Within r2SCAN+rVV10, C32H20Co2N2O8 [C2/m] is found to have a shear modulus of 7.8 GPa, a Young's modulus of 20.7 GPa, a Poisson ratio of 0.33, a density of 1.77 g/cm³, a hydrostatic bulk modulus of 17.0 GPa and a universal anisotropy index of 15.

Within r2SCAN+rVV10, cubic BaSnO3(110) covered by orthorhombic Sr2PdO3(001) is found to have a work of separation of 0.838 J/m², a shortest distance across of 2.40 Å and an interface dipole of -1.72 eV.

Within r2SCAN meta-GGA, CaU2O7 [R-3m] is found to have an electron mass (in the ab plane) of 2.7 m_e.

monoclinic Y6As5S [C2/m, No. 12] was studied in r2SCAN meta-GGA, where its elastic constant (C11) equals 158 GPa, its elastic constant (C12) equals 40.6 GPa, its elastic constant (C13) equals 52.7 GPa, its elastic constant (C22) equals 159 GPa, its elastic constant (C23) equals 53.5 GPa and its elastic constant (C33) equals 146 GPa.

Within DD-RSH-CAM, Cl on O's site in C4H12CaO10 [P-1] (site 2i at 0.3 0.14 0.4) is found to have a transition level above valence band (+1/-1) of 5.36 eV and a transition level below conduction band (+1/-1) of 3.91 eV.

The (10-12) surface of RuO3 [P6322] (ending in 2 O over Ru, 2 O and Ru) was studied in r2SCAN meta-GGA, where its outer atoms move out from slab middle (O) equals 0.36 Å.

tetragonal Ga2AsP(100) [zincblende (110)] with a hexagonal GdInO3(11-20) overlayer was studied in r2SCAN+rVV10 with HSE06 band edges (remark: 4f levels left out), where its valence offset (film less substrate) equals -2.49 eV and its conduction offset (film less substrate) equals -0.71 eV.

Within DFT (PBEsol), orthorhombic SrCaMgPAs [Cmc21, No. 36] (at 1 GPa) (remark: without LO-TO splitting) is found to have a highest zone-center phonon frequency of 348 cm⁻¹.

rhombohedral AgSbS3 [R-3, No. 148] was studied in HSE06 hybrid DFT, where its theoretical layer band gap equals 1.51 eV.

Within r2SCAN meta-GGA, trigonal Zr2Au2N [P-3m1, No. 164] is found to have a volume of 17 Å³ per atom.

tetragonal La2Pd2O5(110) with a rhombohedral MoS2(0001) overlayer was studied in r2SCAN+rVV10 with HSE06 band edges, where its valence offset (film less substrate) equals 0.24 eV and its conduction offset (film less substrate) equals -1.21 eV.

amorphous silicon-tellurium-sulfur (8 at.% Si, 52 at.% Te and 40 at.% S) was studied in r2SCAN+rVV10 (remark: a learned potential made the glass; this method failed its lab check; its conductivities tend to be low), where its Allen-Feldman thermal conductivity at 300 K equals 0.137 W/(m K) and its thermal diffusivity at 300 K equals 0.113 mm²/s.

Within r2SCAN+rVV10, orthorhombic Rb2InSnBr5 [Cmc21, No. 36] is found to have an electrons per atom (filled shells, Rb 4p) of 6.0, a band centre from the valence band top (filled shells, Rb 4p) of -11.11 eV, an electrons per atom (filled shells, In 5s) of 1.9, a band centre from the valence band top (filled shells, In 5s) of -3.16 eV, an electrons per atom (filled shells, In 5p) of 1.0 and an electrons per atom (filled shells, Sn 5s) of 2.0.

Sr4CaO5 [I4/m] was studied in r2SCAN0, where its static dielectric constant equals 17.

Within HSE06 hybrid DFT, tetragonal Ba2Al2P2O [I4/mmm, No. 139] is found to have a theoretical band gap of 0.0 eV.

Within DFT (PBEsol), the point defect Ba_{Sr} in orthorhombic Sr2Pt3AgSb4 [C222, No. 21] (1 in 6) is found to have a density of states within about 0.4 eV of the Fermi level of 0.375 states/eV per atom.

Within r2SCAN meta-GGA, orthorhombic Li3ClI2 [Imm2, No. 44] (+1.5% biaxial strain in the (001) plane, other dimensions held) is found to have a static dielectric constant of 5.

rhombohedral Sc3MgH6 [R-3m, No. 166] was studied in r2SCAN meta-GGA, where its shear modulus equals 56 GPa and its Young's modulus equals 135 GPa.

Within PET-OMat-S+D3(BJ) (machine-learned potential), tetragonal MgYNS [P4/mmm, No. 123] is found to have an elastic constant C44 of 59.47 GPa, a Poisson's ratio (Hill average) of 0.203, a longitudinal speed of sound in a polycrystal of 7.242 km/s, a transverse speed of sound in a polycrystal of 4.419 km/s and an elastic Debye temperature of 576.1 K.

hexagonal Ca2SnBi2 [P63/mmc, No. 194] was studied in r2SCAN+rVV10, where its states at the Fermi level equals 0.19 per eV per atom.

Within DFT (PBEsol), monoclinic Mg2ZrO4 [C2/m, No. 12] is found to have a formation energy of -3.0 eV per atom.

Within r2SCAN+rVV10, Rb4Y3PuSe8 [R-3m] is found to have a formation energy of -2.0 eV per atom.

Within HSE06 hybrid DFT, trigonal CoIn2Te4 [P3m1, No. 156] is found to have a theoretical least direct gap of 0.99 eV.

Within r2SCAN+rVV10 with HSE06 band edges, the interface between Rh(111) and SnO2-terminated BaSnO3(001) is found to have an electron barrier of 0.251 eV.